## beta-Ag3VO4, (110)-oriented surface
r2SCAN meta-GGA results
remark: on (110), nearest to Ag and O
r2SCAN E_act for H2_ads dissociation: 0.09 eV
dissociative chemisorption energy of H2 with fragments on neighbouring sites at the r²SCAN level: -0.78 eV
ETS(H2 dissociation, r²SCAN): -0.06 eV